Cs3Sr2US6 [C2/m] / r2SCAN+rVV10 / electrons per atom (filled shells, Cs 5p): 6.0 / band centre from the valence band top (filled shells, Cs 5p): -8.32 eV / electrons per atom (filled shells, U 6d): 2.7 / electrons per atom (filled shells, U 5f): 2.8 / band centre from the valence band top (filled shells, U 5f): -0.81 eV / electrons per atom (filled shells, S 3p): 5.0
C14H15FN4O4 [P-1, triclinic] / r2SCAN+rVV10 / electrons per atom (filled shells, C 2p): 2.6 / band centre from the valence band top (filled shells, C 2p): -5.28 eV / electrons per atom (filled shells, H 1s): 0.7 / band centre from the valence band top (filled shells, H 1s): -5.85 eV / electrons per atom (filled shells, O 2p): 4.6 / band centre from the valence band top (filled shells, O 2p): -3.03 eV
Cs4AcPa3O12 [Im-3m] / DFT-r2SCAN / electrons per atom (filled shells, Pa 6d): 1.7 / band centre from the Fermi level (filled shells, Pa 6d): -2.52 eV / electrons per atom (filled shells, Pa 5f): 1.6 / band centre from the Fermi level (filled shells, Pa 5f): -1.33 eV / electrons per atom (filled shells, O 2p): 4.7 / band centre from the Fermi level (filled shells, O 2p): -1.49 eV
CeLi2Rb2Te4 [C2/m, monoclinic] / r2SCAN+rVV10 / electrons per atom (filled shells, Rb 4p): 6.0 / band centre from the valence band top (filled shells, Rb 4p): -10.79 eV / electrons per atom (filled shells, Ce 5d): 2.2 / electrons per atom (filled shells, Ce 4f): 1.1 / band centre from the valence band top (filled shells, Ce 4f): -0.48 eV / electrons per atom (filled shells, Te 5s): 1.7